First-principles data

LC-ωPBE run on zinc molybdate (ZnMoO₄) in P2/c, No. 13 finished: unit cell volume (Z = 2) = 130.4 Å³
PBEsol run on gallium tantalate (GaTaO₄) in Cmmm, No. 65 finished: cell volume = 130.9 Å³, number of formula units Z = 2
SCAN run on tungsten ruthenium silicide (WRuSi₂) in P6̄m2, No. 187 finished: unit cell volume = 56.59 Å³, number of atoms in the cell = 4
r2SCAN+D4 run on Cd(OH)2 in Imm2 finished: unit cell volume = 100.5 Å³, number of atoms in the cell = 10
PBEsol run on TiCO₄ in P6₃mc, No. 186 finished: unit cell volume (Z = 2) = 195.5 Å³
r2SCAN run on Fe3Co4 in R3 finished: unit-cell volume (hexagonal axes) = 236.0 Å³, number of atoms in the cell = 21
PBEsol run on Ga2GeSiO7 in Cm finished: unit cell volume = 242.6 Å³, number of formula units Z = 2
PBEsol run on PbSi₇C₄Ge₄ in P3m1, No. 156 finished: unit cell volume = 260.5 Å³, number of formula units Z = 1
vdW-DF3-opt2 run on Hg₂Sb₃Cl in C2/c, No. 15 finished: unit cell volume = 743.0 Å³, number of atoms in the cell = 24
r2SCAN run on Al2In3NAs4 in Cm finished: unit cell volume (20 atoms) = 459.9 Å³
r2SCAN+D3(BJ)-ATM run on ordered GaSb₀.₅P₀.₅ in P4̄m2, No. 115 finished: unit cell volume (4 atoms) = 96.02 Å³
r2SCAN run on titanium monosilicide (TiSi) in P4/mmm, No. 123 finished: cell volume = 91.05 Å³, number of atoms in the cell = 6
PBEsol run on tungsten carbide (W₂C₃) in Cmcm, No. 63 finished: volume of the conventional unit cell (20 atoms) = 188.2 Å³
PBEsol run on Ga3B3As4Sb2 in P3m1 finished: volume of the unit cell = 234.6 Å³, number of formula units Z = 1
vdW-DF3-opt2 run on L21 TiCu₂Al finished: unit cell volume (16 atoms) = 213.4 Å³
PBE run on PAsO₄ in Cmcm, No. 63 finished: unit cell volume = 303.4 Å³, number of formula units Z = 4
PBE run on calcite-type manganese carbonate finished: unit cell volume (hexagonal axes, Z = 6) = 317.7 Å³
rVV10 run on niobium telluride (Nb₃Te₂) in I4/mmm, No. 139 finished: cell volume = 233.6 Å³, number of atoms in the cell = 10, volume per atom = 23.36 Å³
LDA run on α-cristobalite germania in P4₁2₁2, No. 92 finished: cell volume (12 atoms) = 164.5 Å³
PBEsol run on intermetallic PtNi₃ in P6₃/mmc, No. 194 finished: cell volume = 93.25 Å³, number of formula units Z = 2
MS2 run on Ba₂TlPCl₂ in P6̄m2, No. 187 finished: volume of the conventional unit cell (6 atoms) = 208.3 Å³
r2SCAN run on intermetallic Ti₈Co₆PdPt in P2/m, No. 10 (remark: doubtful) finished: unit cell volume (Z = 1) = 224.4 Å³, volume per atom = 14.02 Å³
r2SCAN+U run on WMoO4 in I41md finished: unit cell volume (24 atoms) = 282.0 Å³
B3LYP run on KLuW2O8 in C2/c finished: volume of the unit cell (Z = 4) = 643.7 Å³
PBEsol run on calcium gold oxide (Ca₄Au₂O) in P2₁/m, No. 11 finished: conventional cell volume = 354.9 Å³, number of formula units Z = 2, volume per atom = 25.35 Å³
PBE run on Sn₃Pb₃Ge₆Si₈ in Pm, No. 6 finished: volume of the unit cell (20 atoms) = 534.6 Å³
PET-OMAD-S (machine-learned potential) run on GeSi7C8 in P3m1 finished: unit cell volume = 168.6 Å³, number of atoms in the cell = 16
r2SCAN+rVV10 run on tribarium tungstate (Ba₃WO₆) in Fm3̄m, No. 225 finished: unit cell volume (Z = 4) = 685.6 Å³
r2SCAN run on strontium rhodium boride (SrRh₂B₂) in Fddd, No. 70 finished: volume of the conventional unit cell (40 atoms) = 603.2 Å³
revPBE run on Ga₂PAs in P3m1, No. 156 finished: conventional cell volume = 92.10 Å³, number of formula units Z = 1
MACE-MPA-0 (machine-learned potential) run on titanium tantalum silicide (TiTaSi₄) in Amm2, No. 38 finished: conventional cell volume (12 atoms) = 173.6 Å³, volume per atom = 14.47 Å³
PBEsol run on intermetallic CaPd₆Bi in Cmmm, No. 65 finished: volume of the conventional unit cell = 797.1 Å³, number of formula units Z = 6